compound, symmetry, method, result
RhYGe3, #31, r²SCAN, avg. Im ε_inter for λ from 800 to 2500 nm 43
PtVTa2, #131, r²SCAN, magnitude of the V spin magnetic moment with spin-orbit coupling 1.48 μB